Calculated properties

Crystal; Symmetry; Theory; Average spacing between adjacent layers [Å]
NbFeS5; No. 11; rVV10; 7.990
CoAsO4; C2/m; HSE06+D3; 4.619